Computed values

Task: estimate the SevenNet-l3i5 (machine-learned potential) result for germanium.
Answer: cell volume 190.1 Å³ and number of atoms in the cell 8

Task: estimate the r2SCAN result for GdCo3Al2 in P6/mmm.
Answer: cell volume V (6 atoms) 89.10 Å³

Task: estimate the r2SCAN result for GaSc3O6 in R3.
Answer: unit-cell volume (hexagonal axes) 337.3 Å³ and number of formula units Z 3

Q: What does r2SCAN give for HfNb2Ru3N6 in P312?
A: The conventional cell volume is 125.2 Å³ and the number of atoms in the cell is 12.